{"compound": "Ca5Fe2N4", "space_group": "P4/ncc", "system": "temperature: 300", "method": "r²SCAN", "remark": "without scattering by spins", "mean lattice thermal conductivity with one isotope of each element at 300 K by the Boltzmann equation in r2SCAN [W/(m K)]": 3.17}